crystal  symmetry  case  functional  result
TbTl3  Pm-3m  -  PBEsol, quasi-harmonic to first order, at constant pressure, with the electrons' part, if any  heat capacity at constant pressure at 300 K by PBEsol 104.0 J/(mol K)
Rb2Ca2SbAs  P4mm  temperature: 300  self-consistent phonons (a learned potential corrected by r2SCAN+rVV10, on DFT's structure as the potential relaxed it when warm)  vibrational free energy at 300 K by SCPH in a potential corrected to r2SCAN -59.4 meV per atom; vibrational entropy at 300 K by SCPH in a potential corrected to r2SCAN 268.2 J/(mol K); temperature from which it is stable by SCPH in a potential corrected to r2SCAN 0.0 K